{"formula": "C₃H₃N₇O₃", "sg": "P1̄, no. 2", "xc": "r2SCAN+rVV10", "distance between the nearest hydrogen and nitrogen atoms [Å]": 1.03, "distance between the nearest carbon and hydrogen atoms [Å]": 1.09, "N–N nearest-neighbor distance [Å]": 1.12, "distance between the nearest oxygen and nitrogen atoms [Å]": 1.20, "distance between the nearest carbon and nitrogen atoms [Å]": 1.32}
{"formula": "Li₂AcUF₈", "sg": "I4̄, no. 82", "xc": "r2SCAN+U", "distance between the nearest lithium and fluorine atoms [Å]": 1.89, "distance between the nearest uranium and fluorine atoms [Å]": 2.40, "distance between the nearest actinium and fluorine atoms [Å]": 2.48}
{"formula": "Ba₃Th₂PuN₆", "sg": "C2/m, no. 12", "xc": "r2SCAN", "distance between the nearest plutonium and nitrogen atoms [Å]": 2.42, "distance between the nearest thorium and nitrogen atoms [Å]": 2.50, "distance between the nearest barium and nitrogen atoms [Å]": 2.87}
{"formula": "CoPd5Cu4", "sg": "P4/mmm", "xc": "r2SCAN", "distance between the nearest palladium and copper atoms [Å]": 2.57, "distance between the nearest cobalt and palladium atoms [Å]": 2.60}